crystal	space group	functional	remark	result
AlCo₂Ta	Fm3̄m, No. 225	WC	-	cell volume V (Z = 4) 206.0 Å³
VWC	P3m1, No. 156	PET-OMat-S (machine-learned potential)	-	cell volume V 35.43 Å³; number of atoms in the cell 3
Re₂FeO₈	C2/m, No. 12	r²SCANh	-	cell volume V (Z = 2) 358.6 Å³
YZr3N4	R-3m	r2SCAN meta-GGA	-	cell volume V (hexagonal axes) 301.9 Å³; number of formula units Z 3
PdCa₈N₄	F4̄3m, No. 216	r2SCAN meta-GGA	-	cell volume V (Z = 4) 1168 Å³
NbHfCN	R3m, No. 160	DFT (PBEsol)	-	cell volume V (hexagonal axes) 135.0 Å³; number of atoms in the cell 12
Fe₈MoW₃	P3m1, No. 156	DFT (PBE)	doubtful	cell volume V 146.6 Å³; number of formula units Z 1
MnTcNaAs₂	I4̄m2, No. 119	r2SCAN meta-GGA	-	cell volume V (Z = 2) 193.9 Å³
La2Zn2SbAsO2	R3m	HSE06 hybrid DFT	-	cell volume V (hexagonal axes) 499.2 Å³; number of atoms in the cell 24; volume per atom 20.80 Å³
Ti₂Lu₃Na₇O₁₂	C2/m, No. 12	HSE06 hybrid DFT	-	cell volume V (Z = 2) 583.2 Å³
AlTiCo₁₀	Imm2, No. 44	GAM	doubtful	cell volume V 278.6 Å³; number of formula units Z 2
Au₅Ag₃Se₄	P1, No. 1	DFT (PBEsol)	-	cell volume V (Z = 1) 255.0 Å³
Hf2SiGeO8	I-4m2	HSE06 hybrid DFT	-	cell volume V 265.7 Å³; number of atoms in the cell 24
In₃Y₇O₂	Cmmm, No. 65	r2SCAN meta-GGA	-	cell volume V (Z = 2) 546.5 Å³
MoZrN2	P63/mmc	r2SCAN meta-GGA	-	cell volume V (8 atoms) 88.12 Å³; volume per atom 11.02 Å³
L21 GaTiNi₂	-	r2SCAN meta-GGA	-	cell volume V 198.4 Å³; number of formula units Z 4; volume per atom 12.40 Å³
CoTe2	P-3m1	HSEsol+SOC	-	cell volume V (Z = 1) 65.30 Å³; volume per atom 21.77 Å³
wurtzite CdS	P63mc	r2SCAN meta-GGA	doubtful	cell volume V 101.9 Å³; number of atoms in the cell 4
Re₂MoNaO₆	P1̄, No. 2	r²SCAN+rVV10	-	cell volume V 463.6 Å³; number of atoms in the cell 40
Be₅Mg₇Si₆O₂₄	P1, No. 1	r2SCAN meta-GGA	-	cell volume V (42 atoms) 450.7 Å³
Sc₃Se₂S₂	C2/m, No. 12	MACE-MPA-0 (machine-learned potential)	-	cell volume V 298.7 Å³; number of formula units Z 2
defect chalcopyrite In₂HgSe₄	-	r2SCAN meta-GGA	-	cell volume V (14 atoms) 411.6 Å³
zinc-blende FeN	F-43m	r2SCAN meta-GGA	-	cell volume V (8 atoms) 74.51 Å³
MnTa₇Ti₄	P4/mmm, No. 123	r2SCAN meta-GGA	-	cell volume V (12 atoms) 208.9 Å³